DFT results

Ni7PtSn8 [P-3m1, no. 164] was studied in HSE06, where its calculated Eg equals 0.00 eV.
Within r2SCAN, Ag2AlSr [R-3m, no. 166] is found to have a Re εr at 633 nm wavelength of -7.6 and a dielectric loss factor ε″ at 633 nm wavelength of 4.7.
Within r2SCAN, IrNiSi [Pnma, no. 62] is found to have an electric field gradient (EFG) Vzz at nickel nuclei of 2.06 ×10²¹ V/m², a quadrupole asymmetry parameter for nickel of 0.92, a magnitude of the Ni quadrupole coupling constant of 8.07 MHz, a highest zero-field quadrupole resonance frequency of the Ni nuclei of 4.57 MHz, an electric field gradient (EFG) Vzz at silicon nuclei of 3.53 ×10²¹ V/m² and a quadrupole asymmetry parameter for silicon of 0.15.
K2SrTe2 [P-3m1, no. 164] was studied in r2SCAN+rVV10, where its ΔEf equals -1.46 eV per atom.
A neutral Al vacancy in AlGa2Sb3 [I-4m2, no. 119] (in the aluminum-rich limit) was studied in r2SCAN+rVV10, where its unrelaxed formation energy E_f equals 3.09 eV.
Within r2SCAN+rVV10, AlIrSr [P4/nmm, no. 129] (elements: metals) is found to have a formation energy E_f of the most favorable swap defect between two different elements of 3.10 eV.
Within r2SCAN, Ti2Ru3Ga [P-3m1] is found to have a minimum titanium–ruthenium bond distance d_min of 2.54 angstrom and a minimum ruthenium–gallium bond distance d_min of 2.61 angstrom.
NbO4Tl [P2/c, no. 13] was studied in TASK (remark: doubtful), where its harmonic average of the effective mass of holes over crystal directions equals 1.043 m_0.
Within r2SCAN+rVV10 shifted to the HSE06 gap, LiPaRbSe3 [Cmcm, no. 63] is found to have a refractive index n (λ → ∞) of 2.18, an electronic contribution to the dielectric constant of 4.74, an index of refraction n for 589 nm light of 2.27, a Δn (long-wavelength limit) of 0.172, a birefringence Δn at 589 nm of 0.210 and a direct-transition absorption onset at α = 1 × 10⁴ cm⁻¹ of 2.64 eV.
RuSiTa [Ima2, no. 46] was studied in r2SCAN, where its n(Ta 5d) per atom summed over filled states equals 4.0, its EF-referenced center of mass of the occupied Ta 5d partial DOS equals -3.37 eV, its n(Ru 4d) per atom summed over filled states equals 7.4, its EF-referenced center of mass of the occupied Ru 4d partial DOS equals -3.39 eV, its n(Si 3p) per atom summed over filled states equals 2.9 and its EF-referenced center of mass of the occupied Si 3p partial DOS equals -4.58 eV.
Ga2InZr2 [P4/mbm, no. 127] was studied in r2SCAN, where its unscreened free-electron (Drude) plasma energy equals 2.70 eV, its smallest principal Drude plasma energy ħω_p equals 2.22 eV, its first (lowest) plasmon energy equals 14.96 eV, its solar energy absorption of an opaque layer equals 48 %, its VLT (10 nm film) equals 22 % and its spectral width of the indefinite-permittivity range equals 0.00 eV.
Within r2SCAN, a slab cut parallel to the (100) plane of FeScSi (around 10 Å in thickness, indices relative to the ordered structure's axes, outermost Fe exchanged for Ni) is found to have a calculated Eg of 0.00 eV.
Be2CuPt3 [P4/mmm, no. 123] was studied in r2SCAN, where its minimum platinum–beryllium bond distance d_min equals 2.39 angstrom and its minimum platinum–copper bond distance d_min equals 2.66 angstrom.
a (010)-oriented Pd2Sn4Sr3 surface [C2/m, no. 12] (Pd2Sn4Sr3 termination above Pd2Sn4Sr3) was studied in r2SCAN, where its workfunction equals 3.56 eV.
A Ga vacancy paired with Zn substituting for Ga in cubic GaSb was studied in HSE06 (remark: the host may rearrange around Zn_Ga–v_Ga(0)), where its trap level Et − Ev (0/2−) equals 0.24 eV and its trap depth Ec − Et (0/2−) equals 0.52 eV.
Br4Cl3Nb3Se [P3m1, no. 156] was studied in r2SCAN+rVV10, where its energy per unit area required to peel a layer from the bulk equals 15.6 meV/Å^2, its energy per atom required to isolate a layer from the bulk equals 61 meV/atom, its electrostatic potential step across the monolayer equals 0.48 eV, its monolayer thickness excluding van der Waals radii equals 3.47 angstrom and its layer strain upon isolation from the bulk equals 0.0 %.
Within r2SCAN, a (112)-oriented As4Eu3Pd4 surface [Pmmm, no. 47] (As termination above As and EuPd) is found to have an atom-projected moment m of the Eu atoms closest to the surface of 6.82 Bohr magnetons.
Ag4Te4Ti [I-42m, no. 121] was studied in r2SCAN, where its cell parameter a equals 6.451 angstrom, its cell length c equals 12.71 angstrom, its theoretical density equals 6.214 g/cc and its average nearest-neighbor distance equals 2.719 angstrom.
Se substituting for As in As2CaMg2 [P-3m1, no. 164] (defect formation energy minimized over growth conditions) was studied in r2SCAN with HSE06 band edges, where its formation energy (EF = Eg/2) equals 0.17 eV.
Cd2Pt [Fm-3m, no. 225] was studied in r2SCAN, where its theoretical density equals 10.74 g/cc, its average nearest-neighbor distance equals 2.763 angstrom, its cell parameter a equals 6.380 angstrom and its average distance from the Cd site to its 4 nearest neighbors equals 2.763 angstrom.
CoFr2H6Na [P-3m1, no. 164] was studied in r2SCAN, where its n(Co 3d) per atom summed over filled states equals 7.9, its band center ε_3d − E_VBM of occupied Co states equals -0.61 eV, its n(H 1s) per atom summed over filled states equals 1.4 and its band center ε_1s − E_VBM of occupied H states equals -2.44 eV.
Within r2SCAN, AgSe3Ta [Cmcm, no. 63] (at the lattice parameters of AgTaS3) is found to have a calculated Eg of 0.00 eV.
MoO2Sc [C2/c, no. 15] was studied in G0W0 from HSE06, where its CBM spin splitting ΔE_CBM (G₀W₀/HSE06) equals 0.00 eV and its splitting between majority- and minority-spin valence band edges in HSE06-based G0W0 equals 0.00 eV.
Within r2SCAN+SOC, Zr3Hf3Ge2Si [P-62m] is found to have a ΔEf of -0.80 eV per atom.